First-principles data

At the HSE06+D3 level, NaBrF4 [I4/mcm] shows a computed bandgap energy of 5.02 eV.

At the r²SCAN level, AcHS [P6_3/mmc] shows a splitting of the top two valence bands of 0.48 eV.

According to HSE, S on N's site in CaCuN [P42/mmc] (remark: further charges may be stable) has a (+1/0) CTL above the VBM of 1.37 eV and a donor ionization energy (+1/0) of 0.01 eV.

According to HSE, AgBiO2 [P2_1/m] has a computed minimum direct energy gap of 2.83 eV.

According to r²SCAN, MoPd5Zn4 [P4/mmm] has a bulk modulus of 176 GPa.

According to r²SCAN, BaPd5As2 [Immm] has a reflectivity for light of wavelength 450 nm of 43 %, a reflectivity for light of wavelength 550 nm of 44 %, a reflectivity for light of wavelength 633 nm of 44 % and a reflectivity for light of wavelength 650 nm of 44 %.

At the r²SCAN level, a TaNiGe(112) slab [Pnma] (no spin) shows a workfunction of 4.76 eV.

According to GGA-PBEsol, In2GaTe3 [P-3m1] has a near-Fermi-level density of states (DOS, window half-width ≈ 0.2 eV) of 0.386 states/eV per atom, a directionally averaged bare plasma frequency of 5.882 eV, an intraband plasma frequency ω_p (E ∥ ab) of 5.896 eV, an orientation-averaged ρλ product of 14.09 10⁻¹⁶ Ω m², a resistivity–mean free path product in the basal plane of 13.87 10⁻¹⁶ Ω m² and a ρ_0 × λ (∥ c) of 14.55 10⁻¹⁶ Ω m².

According to r²SCAN+rVV10, Pm-3m ThRh3(100) on Fm-3m SrO(100) has a minimum distance across the interface d_min of 2.20 Å and an interfacial dipole of 2.61 eV.

At the r²SCAN level, Fe2Si3 [P-3m1] shows a principal EFG component V_zz at the Fe site of 0.73 ×10²¹ V/m² and an EFG asymmetry parameter η at the Fe site of 0.00.

At the BEEF-vdW, on RPBE's structures level, a Nb5Ga4(11-22) slab [P6_3/mcm] (slab: large) shows an E_ads of OH (BEEF-vdW) of -1.77 eV.

According to r²SCAN, diamond(001) contacted by Sc3CoC4 has a specific interfacial energy of 3.28 J m-2.